{"formula": "alpha-Bi2O2(SeO3)", "sg": "Aem2", "xc": "r2SCAN+rVV10 and r2SCAN", "wavenumber of the most intense infrared band [1/cm]": 649, "integrated molar absorption coefficient of the strongest IR band [km/mol]": 1138, "IR intensity summed over all modes [km/mol]": 7158, "highest infrared-active longitudinal optical mode frequency [1/cm]": 820}
{"formula": "Gd2W3O12", "sg": "Pbcn", "xc": "r2SCAN and HSE06", "wavenumber of the most intense infrared band [1/cm]": 826, "integrated molar absorption coefficient of the strongest IR band [km/mol]": 4083, "IR intensity summed over all modes [km/mol]": 14624, "highest infrared-active longitudinal optical mode frequency [1/cm]": 1002}
{"formula": "SrGeF6", "sg": "R-3", "xc": "r2SCAN", "wavenumber of the most intense infrared band [1/cm]": 584, "integrated molar absorption coefficient of the strongest IR band [km/mol]": 667, "IR intensity summed over all modes [km/mol]": 1811, "highest infrared-active longitudinal optical mode frequency [1/cm]": 669}
{"formula": "ZnC4N6", "sg": "Pnma", "xc": "r2SCAN+rVV10 and r2SCAN", "wavenumber of the most intense infrared band [1/cm]": 2267, "integrated molar absorption coefficient of the strongest IR band [km/mol]": 3921, "IR intensity summed over all modes [km/mol]": 9329, "highest infrared-active longitudinal optical mode frequency [1/cm]": 2369}
{"formula": "SrGeRuO5", "sg": "C2/c", "xc": "r2SCAN and HSE06", "wavenumber of the most intense infrared band [1/cm]": 620, "integrated molar absorption coefficient of the strongest IR band [km/mol]": 5607, "IR intensity summed over all modes [km/mol]": 10616, "highest infrared-active longitudinal optical mode frequency [1/cm]": 867}
{"formula": "MgSb2F12", "sg": "C2", "xc": "r2SCAN+rVV10 and r2SCAN", "wavenumber of the most intense infrared band [1/cm]": 589, "integrated molar absorption coefficient of the strongest IR band [km/mol]": 538, "IR intensity summed over all modes [km/mol]": 3040, "highest infrared-active longitudinal optical mode frequency [1/cm]": 733}
{"formula": "SrNi2Fe(PO4)3", "sg": "Imma", "xc": "r2SCAN+U and PBEsol+U", "wavenumber of the most intense infrared band [1/cm]": 875, "integrated molar absorption coefficient of the strongest IR band [km/mol]": 2187, "IR intensity summed over all modes [km/mol]": 14155, "highest infrared-active longitudinal optical mode frequency [1/cm]": 1173}
{"formula": "Mg2ZnMoO6", "sg": "R3", "xc": "r2SCAN", "wavenumber of the most intense infrared band [1/cm]": 712, "integrated molar absorption coefficient of the strongest IR band [km/mol]": 2053, "IR intensity summed over all modes [km/mol]": 8366, "highest infrared-active longitudinal optical mode frequency [1/cm]": 844}
{"formula": "BaZnGaF7", "sg": "P2_1/c", "xc": "r2SCAN", "wavenumber of the most intense infrared band [1/cm]": 501, "integrated molar absorption coefficient of the strongest IR band [km/mol]": 212, "IR intensity summed over all modes [km/mol]": 2279, "highest infrared-active longitudinal optical mode frequency [1/cm]": 571}
{"formula": "NaNiAsO4", "sg": "R-3", "xc": "r2SCAN+U and HSE06", "wavenumber of the most intense infrared band [1/cm]": 746, "integrated molar absorption coefficient of the strongest IR band [km/mol]": 1160, "IR intensity summed over all modes [km/mol]": 3062, "highest infrared-active longitudinal optical mode frequency [1/cm]": 960}
{"formula": "InAlF6", "sg": "R-3", "xc": "r2SCAN", "wavenumber of the most intense infrared band [1/cm]": 598, "integrated molar absorption coefficient of the strongest IR band [km/mol]": 1016, "IR intensity summed over all modes [km/mol]": 2468, "highest infrared-active longitudinal optical mode frequency [1/cm]": 725}
{"formula": "BaLaCuSe2S", "sg": "Cmcm", "xc": "r2SCAN+rVV10 and r2SCAN", "wavenumber of the most intense infrared band [1/cm]": 266, "integrated molar absorption coefficient of the strongest IR band [km/mol]": 401, "IR intensity summed over all modes [km/mol]": 1549, "highest infrared-active longitudinal optical mode frequency [1/cm]": 306}